Calculated properties

With r²SCAN, we obtain for La2CoZnN [P4/mmm] a TC of 343 K, a mean-field transition temperature TMF of 715 K, a Curie-Weiss temperature θCW of 715 K and a magnon energy bandwidth of 532 meV. With r²SCAN, we obtain for GaPSc2 [Cmcm, no. 63] a dNN(Ga–Ga) of 2.52 angstrom and a Sc–P nearest-neighbor distance of 2.54 angstrom. Calculations on Br8CaTl2 [C2/m, no. 12] with r²SCAN+rVV10 yield an effective electron mass at 2° to the a* axis of 0.28 m_e, an electron effective mass along [010] of 0.45 m_e and an effective mass of electrons at an angle of 2° to the crystallographic c axis of 0.77 m_e. With r²SCAN, we obtain for CaBeF4 [I41/a] (+5.4% shear strain between [110] and [001]) a lowest optical phonon frequency at Γ (imaginary shown as negative) of 140.1 1/cm, an average electronic part of the relative permittivity of 2.137 and a static refractive index n(0) averaged over directions of 1.462. As measured, unstrained CaBeF4 (I41/amd) has a refractive index of 1.393 (at 589 nm, greatest principal value). Calculations on Rb2LaAcSe4 [P2/m] with r²SCAN+rVV10 yield a computed band gap Eg of 2.7 eV. With r²SCAN+rVV10, we obtain for HInS [C2/m, no. 12] a conduction-band effective mass of 0.35 m_e. Calculations on CSnTiZr [P-3m1, no. 164] with r²SCAN (remark: metallic, and in good metals electrons carry most of the heat) yield a K/G of 1.52, a longitudinal speed of sound of 6.21 km s⁻¹, a transverse sound velocity of 3.68 km s⁻¹, an average acoustic velocity of 4.07 km s⁻¹, a TD of 477 K and a minimum lattice thermal conductivity of 1.2 W m⁻¹ K⁻¹. Calculations on Ti2Ni2IrPdAl2 [P-4m2] with r²SCAN yield an average Ti Bader charge of 1.49 e, an average Ni Bader charge of -0.87 e, an average Ir Bader charge of -2.77 e, an average Pd Bader charge of -1.96 e and an average Al Bader charge of 1.74 e.